Computed values

Formula & Symmetry & System & Theory & Result \\
\hline
delafossite AgCrO2 & R-3m, #166 & T = 600 K & r²SCAN+U & frequency below which heat is carried in 100 nm grains (50%) 176 cm-1; frequency below which heat is carried in 100 nm grains (90%) 339 cm-1 \\
Na2TlScBr6 (sodium thallium scandium bromide) & R3, #146 & - & r²SCAN+SOC & valence spin splitting 29 meV; conduction split off energy 0.098 eV; conduction spin splitting 43 meV; conduction spin splitting coefficient α 0.26 eV Å \\
Sc-Zn-Al-Sn compound ScZnAlSn & Pmmm, #47 & - & DFT-r2SCAN & electrons per atom (filled shells, Sc 3d) 2.3; band centre from the Fermi level (filled shells, Sc 3d) -2.15 eV; electrons per atom (filled shells, Zn 3d) 10; band centre from the Fermi level (filled shells, Zn 3d) -7.82 eV; electrons per atom (filled shells, Al 3p) 2.4; band centre from the Fermi level (filled shells, Al 3p) -3.80 eV \\
ZrSnS4 (zirconium tin sulfide) & I-4, #82 & - & DFT-PBEsol & volume 28 Å³/atom \\